With r²SCAN+rVV10 and r²SCAN, we obtain for lithium formate monohydrate (CH3LiO3) a second-order elastic constant C44 of 5.2 GPa, a second-order elastic constant C55 of 18.3 GPa and a second-order elastic constant C66 of 4.8 GPa.

With r²SCAN+rVV10, we obtain for C14H13Ag2NO5P2 (P-1, no. 2) a second-order elastic constant C11 of 21.1 GPa, a second-order elastic constant C12 of 6.3 GPa, a second-order elastic constant C13 of 12.8 GPa, a second-order elastic constant C22 of 26.8 GPa, a second-order elastic constant C23 of 12.0 GPa and a second-order elastic constant C33 of 21.8 GPa.

With r²SCAN, we obtain for PdCuAl (Cmcm, no. 63) a second-order elastic constant C11 of 188 GPa, a second-order elastic constant C12 of 137 GPa, a second-order elastic constant C13 of 165 GPa, a second-order elastic constant C22 of 245 GPa, a second-order elastic constant C23 of 104 GPa and a second-order elastic constant C33 of 240 GPa.

With r²SCAN, we obtain for Ge3(PO4)F3 (P1, no. 1) a second-order elastic constant C45 of 5.4 GPa, a second-order elastic constant C46 of 2.9 GPa and a second-order elastic constant C56 of 1.0 GPa.

Calculations on Ca4Pd7Au6 (Im-3m, no. 229) with r²SCAN yield a second-order elastic constant C11 of 123 GPa, a second-order elastic constant C12 of 93.5 GPa and a second-order elastic constant C44 of 21.3 GPa.

With r²SCAN, we obtain for Zr3Co2Ge4 (C2/m, no. 12) a second-order elastic constant C46 of 9.7 GPa.

Calculations on Ba6Mn5O15 (R32, no. 155) with r²SCAN+U and HSE06 yield a second-order elastic constant C11 of 168 GPa, a second-order elastic constant C12 of 75.3 GPa, a second-order elastic constant C13 of 50.2 GPa, a second-order elastic constant C33 of 258 GPa, a second-order elastic constant C44 of 38.9 GPa and a second-order elastic constant C14 of -1.1 GPa.

With r²SCAN, we obtain for Ca5Ga2N4 (Cmce, no. 64) a second-order elastic constant C44 of 54.4 GPa, a second-order elastic constant C55 of 52.0 GPa and a second-order elastic constant C66 of 45.8 GPa.

Calculations on CaAcAl3O7 (P21) with r²SCAN yield a second-order elastic constant C11 of 188 GPa, a second-order elastic constant C12 of 68.0 GPa, a second-order elastic constant C13 of 70.3 GPa, a second-order elastic constant C22 of 201 GPa, a second-order elastic constant C23 of 88.7 GPa and a second-order elastic constant C33 of 202 GPa.

With r²SCAN, we obtain for Mg3Ni2Cu (Cmmm) a second-order elastic constant C11 of 177 GPa, a second-order elastic constant C12 of 17.5 GPa, a second-order elastic constant C13 of 75.7 GPa, a second-order elastic constant C22 of 176 GPa, a second-order elastic constant C23 of 76.1 GPa and a second-order elastic constant C33 of 121 GPa.

Calculations on Sc2PtGa (P4/mmm, no. 123) with r²SCAN yield a second-order elastic constant C11 of 158 GPa, a second-order elastic constant C12 of 105 GPa, a second-order elastic constant C13 of 82.6 GPa, a second-order elastic constant C33 of 147 GPa, a second-order elastic constant C44 of 65.2 GPa and a second-order elastic constant C66 of 67.4 GPa.

Calculations on MoCrP2 (P63/mmc) with r²SCAN yield a second-order elastic constant C11 of 224 GPa, a second-order elastic constant C12 of 56.9 GPa, a second-order elastic constant C13 of 102 GPa, a second-order elastic constant C33 of 294 GPa and a second-order elastic constant C44 of 156 GPa.

Calculations on Zr4NS5 (C2/m) with r²SCAN yield a second-order elastic constant C46 of -9.3 GPa.

Calculations on MnSn5Se6 (C2/m) with r²SCAN+rVV10 yield a second-order elastic constant C46 of 20.7 GPa.

Calculations on LaScZn4 (P6/mmm, no. 191) with r²SCAN yield a second-order elastic constant C11 of 161 GPa, a second-order elastic constant C12 of 44.0 GPa, a second-order elastic constant C13 of 33.3 GPa, a second-order elastic constant C33 of 131 GPa and a second-order elastic constant C44 of 32.0 GPa.

Calculations on Ti4RuIr3 (Fmmm, no. 69) with r²SCAN yield a second-order elastic constant C11 of 392 GPa, a second-order elastic constant C12 of 182 GPa, a second-order elastic constant C13 of 137 GPa, a second-order elastic constant C22 of 342 GPa, a second-order elastic constant C23 of 179 GPa and a second-order elastic constant C33 of 414 GPa.

With r²SCAN+rVV10, we obtain for C24H26N4 (P-1) a second-order elastic constant C11 of 15.4 GPa, a second-order elastic constant C12 of 8.0 GPa, a second-order elastic constant C13 of 8.3 GPa, a second-order elastic constant C22 of 35.2 GPa, a second-order elastic constant C23 of 7.4 GPa and a second-order elastic constant C33 of 18.2 GPa.

Calculations on MnTi2(PO4)3 (R-3c) with r²SCAN+U yield a second-order elastic constant C11 of 242 GPa, a second-order elastic constant C12 of 111 GPa, a second-order elastic constant C13 of 94.0 GPa, a second-order elastic constant C33 of 200 GPa, a second-order elastic constant C44 of 58.5 GPa and a second-order elastic constant C14 of -3.8 GPa.

Calculations on beta-LiUO2(AsO4) with r²SCAN yield a second-order elastic constant C24 of -11.3 GPa, a second-order elastic constant C25 of -0.1 GPa, a second-order elastic constant C26 of -5.0 GPa, a second-order elastic constant C34 of -6.8 GPa, a second-order elastic constant C35 of -12.5 GPa and a second-order elastic constant C36 of -11.0 GPa.

Calculations on CoAsS (Pmn21, no. 31) with r²SCAN yield a second-order elastic constant C44 of 132 GPa, a second-order elastic constant C55 of 83.9 GPa and a second-order elastic constant C66 of 126 GPa.

With r²SCAN, we obtain for Pt3Ga5Si (C2/c) a second-order elastic constant C46 of 0.8 GPa.

Calculations on SrLaCuGaO5 (Cm, no. 8) with r²SCAN yield a second-order elastic constant C11 of 208 GPa, a second-order elastic constant C12 of 93.0 GPa, a second-order elastic constant C13 of 60.9 GPa, a second-order elastic constant C22 of 207 GPa, a second-order elastic constant C23 of 93.1 GPa and a second-order elastic constant C33 of 204 GPa.

With r²SCAN, we obtain for Sr3AgGa2 (Cmmm, no. 65) a second-order elastic constant C44 of 25.2 GPa, a second-order elastic constant C55 of 27.7 GPa and a second-order elastic constant C66 of 5.2 GPa.

With r²SCAN, we obtain for B2 ZrRu (Pm-3m) a second-order elastic constant C11 of 363 GPa, a second-order elastic constant C12 of 108 GPa and a second-order elastic constant C44 of 69.3 GPa.